Computed values

MgPt6Sn (P4/mmm); OFR2; calculated band gap 0.00 eV
rhombohedral FeInF6 (R-3); HSE06 hybrid DFT; calculated band gap 5.13 eV
monoclinic C8H11N9O5 (P21/m); HSE06 hybrid DFT; calculated band gap 2.98 eV
tetragonal K4GaBr5 (I4); rSCAN; calculated band gap 3.81 eV
hexagonal CsGdSeS (P-6m2); HSE06 hybrid DFT; calculated band gap 2.79 eV
Ca3C3Se (Cmmm); HSE06 hybrid DFT; calculated band gap 1.01 eV
tetragonal Pt2RhIn (I4/mmm); HSE06 hybrid DFT; calculated band gap 0.00 eV
tetragonal Zn2GaPN4 (I-4); DFT (PBEsol); calculated band gap 2.45 eV
monoclinic NaCuF5 (C2/c); HSE06 hybrid DFT; calculated band gap 2.41 eV
triclinic C11H8ClN3O (P-1); HSE06 hybrid DFT; calculated band gap 3.41 eV
tetragonal Ag2CuNbTe4 (P-42m); an optimally tuned hybrid with spin-orbit coupling; calculated band gap 1.60 eV
Pr4Cu2O7 (C2/m); HSE06 hybrid DFT (remark: 4f levels left out); calculated band gap 3.23 eV